Simulation summary

Crystal & Symmetry & Functional & Result \\
\hline
monoclinic Sc2SnO5 & P2_1/c, No. 14 & r²SCAN & unit cell volume 362.6 Å³; number of formula units Z 4 \\
CuIr2Al4 & P4/mmm & PET-OMat-S (machine-learned potential) & volume of the unit cell (14 atoms) 213.2 Å³; volume per atom 15.23 Å³ \\
V & Im-3m & PET-OMAD-S (machine-learned potential) & cell volume V 25.89 Å³; number of atoms in the cell 2; volume per atom 12.94 Å³ \\
CeTh7O16 & R-3m & r²SCAN & unit cell volume (hexagonal axes) 1044 Å³; number of formula units Z 3; volume per atom 14.50 Å³ \\
Lu11Y12TaO26(O2)11 & P1 & r²SCAN & unit-cell volume (72 atoms) 897.8 Å³; volume per atom 12.47 Å³ \\
LaY2Co & Pnma & r²SCAN & conventional cell volume 435.7 Å³; number of formula units Z 4 \\
orthorhombic AcAsO & P222_1, No. 17 & r²SCAN & unit cell volume (Z = 4) 295.2 Å³ \\
CoAl4 & I4/m & EAM (force field) & conventional cell volume 154.5 Å³; number of atoms in the cell 10 \\
InGaNBi & P3m1 & rev-vdW-DF2 & volume of the unit cell (Z = 1) 92.94 Å³ \\
cotunnite-type SrH2 & Pnma & BLYP & unit cell volume 185.6 Å³; number of atoms in the cell 12 \\
monoclinic Al6N2P3As & Cm, No. 8 & r²SCAN & volume of the conventional unit cell 402.1 Å³; number of atoms in the cell 24 \\
Al3P2As & P3m1 & PBEsol & volume of the unit cell 127.5 Å³; number of formula units Z 1 \\
tetragonal NbRuGa2 & I-4m2, No. 119 & PBEsol & cell volume V (8 atoms) 119.1 Å³ \\
marcasite-type RuSb2 & Pnnm & PBEsol & cell volume V 126.0 Å³; number of atoms in the cell 6 \\
tetragonal AgZn2GaO4 & I-42m, No. 121 & r²SCAN & unit cell volume 201.1 Å³; number of atoms in the cell 16 \\
alpha-SnO & P4/nmm & r2SCAN0 & cell volume V 70.84 Å³; number of formula units Z 2 \\